DFT results

We ran r2SCAN+rVV10, harmonic, at constant volume on Ag2CdGeS4 [I-4] (element: Ge) and found that its Cv (r2SCAN, harmonic, T = 298 K) is 182.4 J/(mol K).
We ran r2SCAN on Mg4Pd2In [P6_3/mmc] and found that its energy above the convex hull is 93 meV/atom, its cohesive energy is 2.89 eV atom⁻¹, its N(EF) is 0.32 per eV per atom, its bare electronic specific heat coefficient γ is 5.25 mJ/(mol K²) and its mass per unit volume is 5.34 g/cm³.
When Au4Ni [I4/mmm] is calculated with PBEsol+DMFT, the Sommerfeld coefficient is 9.020 mJ/(mol K²).
We ran r2SCAN on Hf6IrN4 [Cmcm] and found that its energy above the convex hull is 33 meV/atom, its cohesive energy is 7.47 eV atom⁻¹, its N(EF) is 0.33 per eV per atom, its bare electronic specific heat coefficient γ is 8.6 mJ/(mol K²), its mass per unit volume is 14.47 g/cm³ and its formation energy with SOC is -1.608 eV atom⁻¹.
We ran r2SCAN on Ti4Ta2C3S3 [C2/c] and found that its energy above the convex hull is 0.0 meV/atom, its cohesive energy is 6.80 eV atom⁻¹, its N(EF) is 0.37 per eV per atom, its bare electronic specific heat coefficient γ is 10.4 mJ/(mol K²), its mass per unit volume is 7.38 g/cm³ and its formation energy with SOC is -1.270 eV atom⁻¹.
We ran r2SCAN on Y3CSb [Cmmm] and found that its energy above the convex hull is 43 meV/atom, its cohesive energy is 5.29 eV atom⁻¹, its N(EF) is 0.46 per eV per atom, its bare electronic specific heat coefficient γ is 5.45 mJ/(mol K²), its mass per unit volume is 5.62 g/cm³ and its formation energy with SOC is -0.790 eV atom⁻¹.
When Pd3Bi2Te2 [C2/m] is calculated with r2SCAN, the energy above the convex hull is 35 meV/atom, the cohesive energy is 3.37 eV atom⁻¹, the N(EF) is 0.27 per eV per atom, the bare electronic specific heat coefficient γ is 4.48 mJ/(mol K²), the mass per unit volume is 9.77 g/cm³ and the formation energy with SOC is -0.279 eV atom⁻¹.
We ran PET-MAD, harmonic, on a structure that the potential relaxed and DFT didn't on ZnHfO3 [Pc] and found that its upper edge divided by lower edge of the lowest-frequency gap in the phonon spectrum computed with a machine-learning force field (1 without a gap) is 1, its ZPE (MLIP) is 64.8 meV/atom and its vibrational entropy at 298 K by a learned potential is 100.5 J/(mol K).
When Ru2ZrSi [Fm-3m] is calculated with r2SCAN, the phonon contribution to the entropy (T = 50 K) is 4.8 J/(mol K), the phonon contribution to the entropy (T = 100 K) is 25.6 J/(mol K), the phonon contribution to the entropy (T = 200 K) is 72.4 J/(mol K), the phonon contribution to the entropy (T = 298 K) is 106.8 J/(mol K), the phonon contribution to the entropy (T = 600 K) is 173.2 J/(mol K) and the phonon contribution to the entropy (T = 1000 K) is 223.6 J/(mol K).
We ran r2SCAN on TiNb14Al [P4/mmm] and found that its energy above the convex hull is 39 meV/atom, its cohesive energy is 6.18 eV atom⁻¹, its N(EF) is 1.29 per eV per atom, its bare electronic specific heat coefficient γ is 48.6 mJ/(mol K²) and its mass per unit volume is 8.00 g/cm³.
We ran r2SCAN on CuIn8 [I4/mmm] and found that its cohesive energy is 2.48 eV atom⁻¹, its N(EF) is 0.40 per eV per atom, its bare electronic specific heat coefficient γ is 8.46 mJ/(mol K²) and its mass per unit volume is 7.51 g/cm³.
When Ag3VSe4 [Ima2] is calculated with PBEsol+DMFT, the Sommerfeld coefficient is 14.064 mJ/(mol K²).
We ran r2SCAN+U on Y2MgMnO6 [P2_1/c] and found that its CV at 50 K is 18 J/(mol K), its CV at 100 K is 63 J/(mol K), its CV at 200 K is 144 J/(mol K), its CV at 298 K is 188 J/(mol K), its CV at 600 K is 231 J/(mol K) and its CV at 1000 K is 242 J/(mol K).
When ordered IrRhZnAl0.25In0.75 [P-43m] is calculated with PBEsol+DMFT (remark: doubtful: the k-mesh, or the interpolation on it, may be too coarse), the Sommerfeld coefficient is 3.508 mJ/(mol K²).
We ran r2SCAN+rVV10 on CoSn3Te [P2_1] and found that its energy above the convex hull is 94 meV/atom, its cohesive energy is 3.61 eV atom⁻¹, its N(EF) is 0.41 per eV per atom, its bare electronic specific heat coefficient γ is 4.90 mJ/(mol K²), its mass per unit volume is 7.41 g/cm³ and its formation energy with SOC is -0.029 eV atom⁻¹.
We ran r2SCAN+rVV10 on amorphous Ta77Y23 oxide (remark: a learned potential made the glass) and found that its phonon entropy Sph (T = 300 K) is 2.47 k_B per atom and its zero-point energy (ZPE) is 70.0 meV/atom.